Simulation summary

We ran r2SCAN+rVV10 on wurtz-stannite AgCd2GaS4 (010) covered by trigonal La2O3 (0001) and found that its work of separation is 0.960 J m-2, its shortest interatomic distance across the interface is 2.22 angstrom and its interfacial dipole is -1.25 eV.
We ran r2SCAN+rVV10 on tetragonal Sr4P2O (101) covered by hexagonal Ti (10-10) (remark: this method failed a lab check: work of separation) and found that its work of separation is 1.87 J m-2.